{"formula": "SmCrO3", "sg": "Pnma", "xc": "r2SCANh", "remark": "4f levels left out", "Eg (r2SCANh) [eV]": 3.88, "offset of the lowest direct bandgap above the fundamental bandgap with the r2SCANh hybrid functional [eV]": 0.07}
{"formula": "ThMnPo3", "sg": "Cmcm", "xc": "r2SCANh", "Eg (r2SCANh) [eV]": 0.68, "offset of the lowest direct bandgap above the fundamental bandgap with the r2SCANh hybrid functional [eV]": 0.34}